First-principles data

SeF [P1]; r2SCAN+rVV10; computed bandgap 1.82 eV
Co3 Mg2 O8 [P-1], (010) surface, outermost layer O, subsurface O and Mg, from the bulk band edges; r2SCAN+U; valence band maximum below the vacuum level 7.11 eV
Au2 Ga2 Y1 [P4/nmm], (100) surface, d<sub>slab</sub> = 10.6 Å; MS1; density of states within about 0.2 eV of the Fermi energy 0.490 states/eV per atom
sinoite-structured Si<sub>2</sub>N<sub>2</sub>O(010) with a CuZn(110) overlayer; r2SCAN+rVV10; interface distance d<sub>int</sub> 1.67 angstrom
Co2 Ta1 Ti3 [P4/mmm]; r2SCAN with spin–orbit coupling; μ₀M_spin 0.20 T
Cs1 H1 I3 K1 [Cmcm]; r2SCAN+rVV10; formation energy relative to the convex hull 66 meV atom⁻¹; E<sub>coh</sub> 2.52 eV per atom; mass density 3.51 g/cm³; formation enthalpy with spin-orbit coupling -1.105 eV per atom
antifluorite Li<sub>2</sub>S [Fm-3m], (110) surface, d<sub>slab</sub> = 22.1 Å; HSE06@PBE; surface EA 1.71 eV
Ga1 P1 S3 Se1 [P1], Se antisite on the Ga site (Se<sub>Ga</sub>); r2SCAN with HSE06 band edges; unpaired-electron count n<sub>unp</sub> at a net charge of +1 0.00; unpaired-electron count n<sub>unp</sub> at a net charge of 0 1; unpaired-electron count n<sub>unp</sub> at a net charge of -1 0.00
Cu2 Mn1 Si1 Te4 [I-42m]; r2SCAN+rVV10 and PBEsol+U; highest LO frequency of the IR-active modes 355 cm-1
Am1 Cs1 Se2 [R-3m]; r2SCAN+rVV10; electric field gradient V<sub>zz</sub> at Cs -13.2 ×10²¹ V/m²; asymmetry parameter η of the Cs EFG tensor 0.00; magnitude of e²qQ/h at the Cs site 1.10 MHz; Cs NQR frequency ν<sub>NQR</sub> (highest line) 0.235 MHz; electric field gradient V<sub>zz</sub> at Se 2.08 ×10²¹ V/m²; asymmetry parameter η of the Se EFG tensor 0.00
F2 O7 Te2 V2 [P-1], (010) surface, outermost layer O, subsurface F, from the bulk band edges; r2SCAN+U+rVV10; valence band maximum below the vacuum level 6.56 eV
La2Au3Zn4Ge [P-4m2]; r2SCAN meta-GGA; absorption cross section per particle volume (C<sub>abs</sub>/V) for a small sphere immersed in water, 400 to 700 nm 21 μm²/μm³; absorption cross section per particle volume (C<sub>abs</sub>/V) for a small sphere immersed in water, 700 to 1350 nm 4.7 μm²/μm³